We ran DFT-r2SCAN on Cu2Te2O5Cl2 (#81) and found that its Cv (T = 50 K) is 63 J/(mol K), its Cv (T = 100 K) is 123 J/(mol K), its Cv (T = 200 K) is 190 J/(mol K), its Cv (T = 298 K) is 224 J/(mol K), its Cv (T = 600 K) is 258 J/(mol K) and its Cv (T = 1000 K) is 268 J/(mol K).

When calcioaravaipaite (Ca2PbAlF9) is calculated with r²SCAN+rVV10, the Cv (T = 50 K) is 51 J/(mol K), the Cv (T = 100 K) is 127 J/(mol K), the Cv (T = 200 K) is 228 J/(mol K), the Cv (T = 298 K) is 272 J/(mol K), the Cv (T = 600 K) is 309 J/(mol K) and the Cv (T = 1000 K) is 318 J/(mol K).

When SrTi2O5 (#5) is calculated with DFT-r2SCAN, the Cv (T = 50 K) is 24.8 J/(mol K), the Cv (T = 100 K) is 63.2 J/(mol K), the Cv (T = 200 K) is 121.6 J/(mol K), the Cv (T = 298 K) is 152.0 J/(mol K), the Cv (T = 600 K) is 184.8 J/(mol K) and the Cv (T = 1000 K) is 193.6 J/(mol K).

We ran DFT-r2SCAN on CaPtIrO6 (#163) and found that its Cv (T = 50 K) is 25.2 J/(mol K), its Cv (T = 100 K) is 65.7 J/(mol K), its Cv (T = 200 K) is 128.7 J/(mol K), its Cv (T = 298 K) is 166.5 J/(mol K), its Cv (T = 600 K) is 207.0 J/(mol K) and its Cv (T = 1000 K) is 217.8 J/(mol K).

We ran r²SCAN+U on Na2MnP2O7 (sodium manganese pyrophosphate) (#2) and found that its Cv (T = 50 K) is 44 J/(mol K), its Cv (T = 100 K) is 103 J/(mol K), its Cv (T = 200 K) is 172 J/(mol K), its Cv (T = 298 K) is 209 J/(mol K), its Cv (T = 600 K) is 263 J/(mol K) and its Cv (T = 1000 K) is 284 J/(mol K).

When RbIO3 (R3m) is calculated with DFT-r2SCAN, the Cv (T = 50 K) is 44.0 J/(mol K), the Cv (T = 100 K) is 69.0 J/(mol K), the Cv (T = 200 K) is 91.0 J/(mol K), the Cv (T = 298 K) is 102.5 J/(mol K), the Cv (T = 600 K) is 117.0 J/(mol K) and the Cv (T = 1000 K) is 122.0 J/(mol K).

When Ba2CuF6 (#64) is calculated with DFT-r2SCAN, the Cv (T = 50 K) is 57.6 J/(mol K), the Cv (T = 100 K) is 122.4 J/(mol K), the Cv (T = 200 K) is 180.9 J/(mol K), the Cv (T = 298 K) is 201.6 J/(mol K), the Cv (T = 600 K) is 218.7 J/(mol K) and the Cv (T = 1000 K) is 222.3 J/(mol K).

We ran DFT-r2SCAN on K2GdF5 (Pnma) and found that its Cv (T = 50 K) is 46.4 J/(mol K), its Cv (T = 100 K) is 107.2 J/(mol K), its Cv (T = 200 K) is 163.2 J/(mol K), its Cv (T = 298 K) is 180.8 J/(mol K), its Cv (T = 600 K) is 194.4 J/(mol K) and its Cv (T = 1000 K) is 197.6 J/(mol K).

When ScAuSi (#187) is calculated with DFT-r2SCAN, the Cv (T = 50 K) is 19.8 J/(mol K), the Cv (T = 100 K) is 42.3 J/(mol K), the Cv (T = 200 K) is 62.4 J/(mol K), the Cv (T = 298 K) is 68.7 J/(mol K), the Cv (T = 600 K) is 73.2 J/(mol K) and the Cv (T = 1000 K) is 74.1 J/(mol K).

We ran DFT-r2SCAN on florenskyite (TiFeP) and found that its Cv (T = 50 K) is 6.9 J/(mol K), its Cv (T = 100 K) is 28.8 J/(mol K), its Cv (T = 200 K) is 55.2 J/(mol K), its Cv (T = 298 K) is 64.8 J/(mol K), its Cv (T = 600 K) is 72.0 J/(mol K) and its Cv (T = 1000 K) is 73.8 J/(mol K).

When MgSi(BO3)2 (#148) is calculated with DFT-r2SCAN, the Cv (T = 50 K) is 4 J/(mol K), the Cv (T = 100 K) is 28 J/(mol K), the Cv (T = 200 K) is 92 J/(mol K), the Cv (T = 298 K) is 138 J/(mol K), the Cv (T = 600 K) is 204 J/(mol K) and the Cv (T = 1000 K) is 230 J/(mol K).

We ran DFT-r2SCAN on InS (indium monosulfide) (#58) and found that its Cv (T = 50 K) is 16.2 J/(mol K), its Cv (T = 100 K) is 30.0 J/(mol K), its Cv (T = 200 K) is 42.4 J/(mol K), its Cv (T = 298 K) is 46.2 J/(mol K), its Cv (T = 600 K) is 49.0 J/(mol K) and its Cv (T = 1000 K) is 49.6 J/(mol K). In experiments on it, the heat capacity is 48.1 J/(mol K) (298 K).